Compound & Space group & Case & Functional & Remark & Result \\
\hline
BaRhPt & Imma & - & r2SCAN meta-GGA & - & G 47.9 GPa; Young's modulus E 126 GPa; transverse contraction ratio 0.31; mass per unit volume 11.7 g/cm^3; bulk modulus of elasticity 113 GPa; A$_{U}$ 0.18 \\
Pr$_{5}$Ru$_{2}$O$_{12}$ & C2/m & - & r2SCAN meta-GGA & 4f moments left out & fractional change in magnetic moment per fractional change in volume 0.11; bulk modulus of elasticity 151 GPa \\
Ti2Ge3C5 & P3m1 & - & PET-MAD-S 1.6 (machine-learned potential) & - & volume 12.4 Å3/atom \\
VPd$_{3}$Pt$_{4}$ & C2/m & - & r2SCAN meta-GGA & - & computed SOC-corrected band gap 0.00 eV \\
SrAu$_{4}$Zn & P-6m2 & - & r2SCAN meta-GGA & - & G 17 GPa; Young's modulus E 49 GPa \\
Rb$_{2}$InPuCl$_{6}$ & P2$_{1}$/c & - & HSE06 hybrid DFT & - & computed smallest valence-to-conduction band separation at the same k-point 3.13 eV \\
Nb$_{6}$Co$_{7}$ mu phase & - & - & r2SCAN meta-GGA & - & N_4d(E$_{F}$) of Nb in states/(eV·Nb atom) 0.90; N_3d(E$_{F}$) of Co in states/(eV·Co atom) 0.73 \\
SrCuScSeS$_{2}$ & Cmcm & free carriers (electrons) & HSE06 with spin–orbit coupling & - & Seebeck coefficient S at T = 600 K and doping concentration 1e+18 cm⁻³ -562 μV/K; Seebeck coefficient S at T = 600 K and doping concentration 1e+19 cm⁻³ -366 μV/K; Seebeck coefficient S at T = 600 K and doping concentration 1e+20 cm⁻³ -181 μV/K; Seebeck coefficient S at T = 600 K and doping concentration 1e+21 cm⁻³ -61 μV/K \\